First-principles data

When MnRhSb (P4/nmm, no. 129) is calculated with DFT (r2SCAN), the shear modulus is 31 GPa and the Young's modulus is 83 GPa.

When AgScSe2 (P212121, no. 19) is calculated with DFT (r2SCAN), the shear modulus is 24.8 GPa, the Young's modulus is 66.0 GPa, the Poisson ratio is 0.33, the density is 5.78 g/cm³, the hydrostatic bulk modulus is 63.7 GPa and the universal anisotropy index is 0.12. In experiments on AgScSe2 (P212121), the density is 5.33 g/cm³ (orthorhombic, AgErSe2 type, X-ray density).

We ran DFT (r2SCAN) on Y2AuZn3Al4 (P-4m2, no. 115) and found that its shear modulus is 46.9 GPa, its Young's modulus is 120 GPa, its Poisson ratio is 0.28, its density is 6.08 g/cm³, its hydrostatic bulk modulus is 90.6 GPa and its universal anisotropy index is 0.34.

When Y3CuAg2 (P4/mmm, no. 123) is calculated with DFT (r2SCAN), the shear modulus is 32.1 GPa, the Young's modulus is 84.0 GPa, the Poisson ratio is 0.31, the density is 6.63 g/cm³, the hydrostatic bulk modulus is 73.1 GPa and the universal anisotropy index is 0.05.

We ran DFT (r2SCAN) on Sc2(HPO3)3 (P63/m, no. 176) and found that its shear modulus is 14.4 GPa, its Young's modulus is 34.7 GPa, its Poisson ratio is 0.21, its density is 2.34 g/cm³, its hydrostatic bulk modulus is 16.1 GPa and its universal anisotropy index is 4.3.

We ran r2SCAN+U on Ca2FeAl2Si4BO16 (P-1, no. 2) and found that its shear modulus is 72.2 GPa, its Young's modulus is 182 GPa, its Poisson ratio is 0.26, its density is 3.37 g/cm³, its hydrostatic bulk modulus is 125 GPa and its universal anisotropy index is 0.37.

When Sn5Se7 (P21/m, no. 11) is calculated with DFT (r2SCAN), the shear modulus is 7 GPa and the Young's modulus is 17 GPa.

We ran DFT (r2SCAN) on Ti6IrP2 (P-62m, no. 189) and found that its shear modulus is 79.7 GPa, its Young's modulus is 204 GPa, its Poisson ratio is 0.28, its density is 6.48 g/cm³, its hydrostatic bulk modulus is 155 GPa and its universal anisotropy index is 0.31.